[r²SCAN] Tm2Ni3Si5 (Ibam): unit cell volume (Z = 4) = 580.0 Å³, volume per atom = 14.50 Å³
[HSE] Ca2MoO4 (Pbca): unit cell volume (28 atoms) = 366.0 Å³